| Crystal | Space group | Method | Vibrational frequency with the highest IR intensity [cm^-1] | IIR of the strongest band [km/mol] | sum of IR intensities [km/mol] | Highest longitudinal-optic (LO) polar mode frequency [cm^-1] |
|---|---|---|---|---|---|---|
| CuAlBr4 | P-42c | r2SCAN+rVV10 and r2SCAN | 378 | 385 | 896 | 414 |
| V3O7 | C2/c | r2SCAN+U and HSE06 | 467 | 1597 | 14448 | 1101 |
| YAgBi2S5 | Cmc21 | r2SCAN+rVV10 and r2SCAN | 174 | 1801 | 4572 | 334 |
| In7AlP8 | F-43m | r2SCAN+rVV10 and r2SCAN | 305 | 3949 | 6480 | 398 |
| SrCaMnSe3 | Cmcm | r2SCAN+rVV10 and HSE06 | 186 | 313 | 1209 | 269 |
| CuAuIn2S4 | Fmm2 | r²SCAN | 286 | 693 | 1810 | 352 |
| Tl3NbSe4 | I-43m | r2SCAN+rVV10 and r2SCAN | 63 | 580 | 1114 | 322 |
| CaGaF5 | C2/c | r²SCAN | 581 | 435 | 1880 | 681 |
| Lu2Ge2O7 | C2/m | r²SCAN | 721 | 1635 | 7702 | 1029 |
| ScPSe2S2 | P-1 | r2SCAN+rVV10 and r2SCAN | 581 | 344 | 1997 | 599 |
| majindeite (Mg2Mo3O8) | - | r2SCAN+U | 443 | 1727 | 9630 | 855 |
| Zn2FeTa2O8 | C2/c | r2SCAN+U and HSE06 | 637 | 1264 | 11878 | 847 |
| K3As | P63/mmc | r2SCAN+rVV10 and r2SCAN | 89 | 180 | 432 | 159 |
| InAlP2 | I-42d | r²SCAN | 422 | 660 | 1820 | 471 |
| BiMgO(PO4) | P21/c | r²SCAN | 1033 | 746 | 6254 | 1130 |
| KPrO2 | R-3m | r²SCAN | 216 | 2156 | 2723 | 496 |